DFT results

| Compound | Space group | Theory | Remark | Result |
|---|---|---|---|---|
| PdPtCd4Zn2 | Pmm2 | PBE | - | cell volume V (Z = 1) 143.5 Å³ |
| CdMn2SnO6 | R3 | r2SCAN | - | cell volume V (hexagonal axes, 30 atoms) 342.0 Å³ |
| BaLa2Ti3O10 | Cmcm | r2SCAN | - | cell volume V 852.5 Å³; number of atoms in the cell 64 |
| Zr2MoGe2 | P4/mbm | PBEsol | - | cell volume V 174.3 Å³; number of atoms in the cell 10; volume per atom 17.43 Å³ |
| RbBiTi2O6 | P4mm | PBEsol | - | cell volume V 127.8 Å³; number of formula units Z 1; volume per atom 12.78 Å³ |
| SrNbO3 | R-3c | PBEsol | - | cell volume V (hexagonal axes) 387.1 Å³; number of formula units Z 6 |
| ZnF2 | Fm-3m | PET-OMAD-S (machine-learned potential) | - | cell volume V (Z = 4) 124.5 Å³; volume per atom 10.38 Å³ |
| elpasolite-type K2LiFeF6 | - | r2SCAN+U | - | cell volume V 509.6 Å³; number of atoms in the cell 40 |
| SrZrCu4Si4 | P4mm | SevenNet-l3i5 (machine-learned potential) | - | cell volume V (10 atoms) 159.1 Å³ |
| LuZn2 | P6/mmm | mBEEF | - | cell volume V 56.25 Å³; number of formula units Z 1 |
| Ta3Cu2Al3 | P3m1 | r2SCAN | - | cell volume V (8 atoms) 131.4 Å³ |
| C3H7NO2 | P-1 | r2SCAN+D3(BJ) | doubtful: two programs disagree under rVV10 | cell volume V 230.8 Å³; number of formula units Z 2; volume per atom 8.877 Å³ |
| MnCoSb2As2 | Pm | PBE | - | cell volume V 112.7 Å³; number of atoms in the cell 6; volume per atom 18.78 Å³ |
| BaLa2Se4 | Pnma | r2SCAN+rVV10 | - | cell volume V (Z = 4) 866.0 Å³; volume per atom 30.93 Å³ |
| V3WRu2 | Cmmm | r2SCAN+SOC | - | cell volume V 328.4 Å³; number of formula units Z 4 |
| mullite-type Al5O6(BO3) | - | r2SCAN+rVV10 | - | cell volume V 652.2 Å³; number of atoms in the cell 60 |
| alpha-cristobalite SiO2 | - | LDA | - | cell volume V (12 atoms) 166.0 Å³ |
| Mg3ZnO4 | R-3m | LDA | - | cell volume V (hexagonal axes, 24 atoms) 218.4 Å³ |
| Pb6S5Te | C2/m | rev-vdW-DF2 | - | cell volume V (24 atoms) 697.1 Å³ |
| Na2PtC6N6 | P-31m | r2SCAN-L | - | cell volume V (15 atoms) 248.5 Å³ |
| CdZnSnO4 | Pmma | MACE-MPA-0 (machine-learned potential) | - | cell volume V (Z = 2) 187.3 Å³ |
| Zn2SnSe3S | Cm | PBEsol | - | cell volume V (Z = 2) 336.2 Å³ |
| Ta2PtAl3 | R-3m | PBEsol+SOC | - | cell volume V (hexagonal axes) 274.8 Å³; number of atoms in the cell 18 |
| CaAl2P2 | R-3m | LDA | - | cell volume V (hexagonal axes, Z = 3) 306.2 Å³; volume per atom 20.41 Å³ |